Computed values

monoclinic MgZn$_{2}$CdTe$_{2}$Se$_{2}$ (space group Pm) was studied in DFT-HSE06, where its cell volume V equals 227.4 Å³ and its number of atoms in the cell equals 8. monoclinic SnV$_{2}$O$_{5}$ (space group C2/c) was studied in r2SCAN+U+rVV10, where its volume of the conventional unit cell (32 atoms) equals 355.8 Å³. Mg4Cl3FAt4 (space group I-42m) was studied in r2SCAN+D3(BJ), where its conventional cell volume (Z = 2) equals 658.6 Å³. orthorhombic Hf$_{2}$NiSi$_{2}$ (space group Immm) was studied in DFT-PBEsol, where its unit-cell volume equals 152.2 Å³ and its number of atoms in the cell equals 10.